With r2SCAN meta-GGA, we obtain for rhombohedral palladium iron oxide (PdFeO2) (R-3m, no. 166) (remark: doubtful: the cell may not be fully relaxed) a ρ of 7.474 g cm⁻³, a mean nearest-neighbour (NN) spacing of 1.962 Å, a unit-cell parameter a of 2.864 Å, a c of 18.23 Å and a mean Fe-site bond distance (CN = 6) of 1.945 Å.

With r2SCAN meta-GGA, we obtain for tetragonal calcium bismuth oxide (Ca4Bi2O) (I4/mmm, no. 139) a lowest q = 0 optical phonon frequency ν_opt (minus sign if imaginary) of 54.73 cm^-1.

Calculations on Y2IrB6 (Pbam) with r2SCAN meta-GGA yield an ε2^inter(3 eV) of 14 and an ε2^inter(5 eV) of 9.4.

Calculations on hexagonal yttrium silicide (Y5Si3) (P63/mcm, no. 193) with HSE06 hybrid DFT yield a cell volume per atom of 24.6 Å³ per atom.

Calculations on orthorhombic intermetallic Sc6ZnIn5 (Cmmm, no. 65) with r2SCAN meta-GGA yield a largest spin magnetic moment in an atom-centered sphere of 0.32 μ_B.

Calculations on hexagonal SrZnOSe (P63mc, no. 186) (temperature: 600, carriers: holes, doping: 19) with r2SCAN meta-GGA yield a p-type power factor anisotropy at 600 K (AMSET, best-axis peak over worst-axis value at the same doping) of 4.9, a maximum p-type thermoelectric figure of merit at 600 K (assumed κL) of 0.15, a deformation potential constant for holes of 2.6 eV and an ε_inf specified in the AMSET settings of 4.8.

With r2SCAN meta-GGA, we obtain for a (101) slab of tetragonal lanthanum silver tantalum oxide (LaAgTa2O7) (P4122, no. 91) a specific surface energy of 1.37 J/m2.

Calculations on Rh2O3 (R-3c) with r2SCAN meta-GGA yield an average Rh vibrational frequency ωav of 253 cm^-1 and an average O vibrational frequency ωav of 520 cm^-1.

With HSE06 hybrid DFT, we obtain for the (100) surface of Hf6MoAl (I4/mmm) (4.5 Å film) a work function φ of 4.09 eV.

Calculations on monoclinic Cu2(SeO3)2·H2O (P21/c, no. 14) with HSE06 hybrid DFT yield a magnitude of the largest Cu magnetic moment within atomic spheres of 0.78 μ_B.

With r2SCAN meta-GGA, we obtain for tetragonal intermetallic RhIr4Ga5 (P4/mmm, no. 123) a density of states at the Fermi level with spin-orbit coupling of 0.26 per eV per atom.

Calculations on orthorhombic SbAsSe3 (Pnma, no. 62) with r²SCAN+D3 yield an exfoliation energy per unit area of 24.0 meV Å⁻².

With HSE06 hybrid DFT, we obtain for tetragonal intermetallic WMo8 (I4/mmm, no. 139) (+2.4% biaxial strain in the (100) plane) a near-Fermi-level density of states (DOS, window half-width ≈ 0.2 eV) of 0.435 states/eV per atom, a strain energy per atom of 32.59 meV atom⁻¹ and a half-trace of the in-plane stress tensor (compression negative) of 13.55 GPa.

With LAK, we obtain for tetragonal GaAl4N2P3 (I-4m2, no. 119) a computed energy gap of 0.55 eV.

With r2SCAN meta-GGA, we obtain for orthorhombic intermetallic CaIn3Sn2 (Cmmm, no. 65) a plasma frequency of 6.04 eV, a root-mean-square Fermi velocity of 8.31 ×10⁵ m/s, a ρλ of 11.9 ×10⁻¹⁶ Ω m², a minimum plasma energy ħω_p of 5.76 eV, a largest intraband plasma frequency of 6.42 eV and a resistivity–mean free path product along the best axis of 10.8 ×10⁻¹⁶ Ω m².

Calculations on monoclinic C4H5O2N3 (P21, no. 4) with r²SCAN+rVV10 yield an occupation n_2p per C atom of 2.4, a mean energy of the filled carbon 2p states measured from the valence band edge of -5.56 eV, an occupation n_1s per H atom of 0.5, a mean energy of the filled hydrogen 1s states measured from the valence band edge of -7.91 eV, an occupation n_2p per O atom of 4.7 and a mean energy of the filled oxygen 2p states measured from the valence band edge of -2.87 eV.